Calculated properties

DFT-PBE predicts that HfO6Sr2Ti [Amm2] has a volume of the unit cell of 268.4 Å³, a number of formula units Z of 2 and a volume per atom of 13.42 Å³.